TiTaC$_2$ (No. 123)
functional: DFT (r2SCAN)
volume of the unit cell: 42.61 Å³
number of atoms in the cell: 4

Zr3Co2Cu3 (P-62m)
functional: DFT (PBEsol)
cell volume V (Z = 1): 121.9 Å³

Rb2LiInCl6 (Fm-3m)
functional: DFT (PBEsol)
unit cell volume (40 atoms): 1027 Å³

In$_2$GeO (No. 122)
functional: vdW-DF-cx
cell volume (16 atoms): 358.6 Å³

MgCrO3 (Pm-3m)
functional: DFT (r2SCAN)
unit cell volume (Z = 1): 51.00 Å³

In$_5$NAsP$_2$Sb (No. 6)
functional: DFT (PBEsol)
unit cell volume (20 atoms): 509.0 Å³

AlNb$_3$ (No. 225)
functional: DFT (LDA)
conventional cell volume: 267.6 Å³
number of atoms in the cell: 16
volume per atom: 16.73 Å³

rock salt GeS
functional: optB88-vdW
volume of the unit cell (8 atoms): 166.2 Å³
volume per atom: 20.77 Å³